First-principles data

formula  space group  theory  result
tetragonal Hf2TaAl  P4/mmm, no. 123  DFT-r2SCAN  imaginary dielectric function ε2 (interband only) at 3 eV 22; imaginary dielectric function ε2 (interband only) at 5 eV 11
Ac2Al3Si  Pmm2  DFT-r2SCAN  imaginary dielectric function ε2 (interband only) at 0.5 eV 17; imaginary dielectric function ε2 (interband only) at 0.75 eV 9.4; imaginary dielectric function ε2 (interband only) at 1 eV 18; imaginary dielectric function ε2 (interband only) at 1.25 eV 29; imaginary dielectric function ε2 (interband only) at 1.5 eV 31; imaginary dielectric function ε2 (interband only) at 2 eV 18
hexagonal TaRhGa  P-6m2, no. 187  DFT-r2SCAN  imaginary dielectric function ε2 (interband only) at 3 eV 19; imaginary dielectric function ε2 (interband only) at 5 eV 14
Au7In2Ga2  C2/m  DFT-r2SCAN  imaginary dielectric function ε2 (interband only) at 0.5 eV 124; imaginary dielectric function ε2 (interband only) at 0.75 eV 90; imaginary dielectric function ε2 (interband only) at 1 eV 57; imaginary dielectric function ε2 (interband only) at 1.25 eV 42; imaginary dielectric function ε2 (interband only) at 1.5 eV 29; imaginary dielectric function ε2 (interband only) at 2 eV 19
ScMg2Pd2Ga  Pmc21  DFT-r2SCAN  imaginary dielectric function ε2 (interband only) at 3 eV 9.9; imaginary dielectric function ε2 (interband only) at 5 eV 4.8
trigonal La3Ir2  P-3m1, no. 164  DFT-r2SCAN  imaginary dielectric function ε2 (interband only) at 3 eV 17; imaginary dielectric function ε2 (interband only) at 5 eV 11
rhombohedral InHf4S8  R-3m, no. 166  r2SCAN+rVV10  imaginary dielectric function ε2 (interband only) at 3 eV 13; imaginary dielectric function ε2 (interband only) at 5 eV 4.2
orthorhombic CaLaSn2  Amm2, no. 38  DFT-r2SCAN  imaginary dielectric function ε2 (interband only) at 3 eV 17; imaginary dielectric function ε2 (interband only) at 5 eV 8.0